Computed values

compound, symmetry, functional, result
monoclinic EuI2, P21/c, r²SCAN+rVV10, unit cell volume 477.8 Å³; number of atoms in the cell 12; volume per atom 39.82 Å³
Sc2Zr2Tl2C3, P-3m1, DFT-r2SCAN, unit cell volume (Z = 1) 152.5 Å³
tetragonal Li3BaMg, I4mm, DFT-r2SCAN, unit cell volume (Z = 2) 315.2 Å³
rhombohedral Li2Mo3Se4, R-3, DFT-r2SCAN, unit cell volume (hexagonal axes) 1021 Å³; number of atoms in the cell 54